Compound, Symmetry, Case, Theory, Remark, Result
orthorhombic V9Ti2Re, "Cmmm, no. 65", "+3% equibiaxial strain in (010), other strain components zero", r²SCAN, -, DOS within ~0.4 eV of EF 1.481 states/eV per atom; strain energy Es 29.64 meV per atom; average in-plane stress (σxx + σyy)/2 (tensile > 0) 10.53 GPa
Co3Al2Si, P4/mmm, spins alternating (100) planes, mBEEF, -, DOS within ~0.4 eV of EF 0.314 states/eV per atom; maximum local spin moment 0.715 Bohr magnetons
tetragonal TaNb4CN4, "I4mm, no. 107", "neutral vacant N site (Vac_N) (site 4 of 4), 50-atom supercell", r2SCAN+SOC, "doubtful: the average over energy may be far from the value at the Fermi level itself, and can even change the other way", DOS within ~0.4 eV of EF 0.358 states/eV per atom
YRu2CP, C2/c, "La substituting for Y, 1 in 6", AM05, -, DOS within ~0.4 eV of EF 0.375 states/eV per atom